First-principles data

crystal & space group & theory & result \\
\hline
Sc6AsP2Sb3 & C2/m, No. 12 & HSE06 hybrid DFT & unit cell volume (Z = 2) 529.0 Å³ \\
MnNi2Cu & P4/mmm & DFT (PBE) & cell volume V 46.64 Å³; number of formula units Z 1 \\
CsAgF2 & P4/mmm, No. 123 & DFT (PBEsol) & volume of the conventional unit cell (4 atoms) 82.99 Å³; volume per atom 20.75 Å³ \\
CuHgMnSnSe4 & I-4, No. 82 & r²SCAN+rVV10 & unit cell volume (16 atoms) 417.9 Å³ \\
GeAsSe & P-3m1, No. 164 & r²SCAN+D4 & unit-cell volume (Z = 2) 146.6 Å³; volume per atom 24.44 Å³ \\
Li2PtH4 & P4_2/mnm, No. 136 & r²SCAN+rVV10 & cell volume (14 atoms) 129.5 Å³ \\
C15 HfZn2 & Fd-3m & r²SCAN0 & volume of the conventional unit cell 391.9 Å³; number of atoms in the cell 24 \\
SrIrRh2Ga4 & R-3m & DFT (PBEsol) & conventional cell volume (hexagonal axes) 420.2 Å³; number of formula units Z 3; volume per atom 17.51 Å³ \\
WNi2 & Immm & r2SCAN meta-GGA & volume of the unit cell (6 atoms) 72.87 Å³ \\
W2Al3 & Fmmm, No. 69 & PET-OMAD-S (machine-learned potential) & unit cell volume (20 atoms) 304.5 Å³; volume per atom 15.23 Å³ \\
AgCdGaSiP2S2 & P-421m & r2SCAN meta-GGA & volume of the unit cell (16 atoms) 345.1 Å³ \\
Nb2Sn & P6_3/mmc, No. 194 & r2SCAN meta-GGA & cell volume V (6 atoms) 114.4 Å³ \\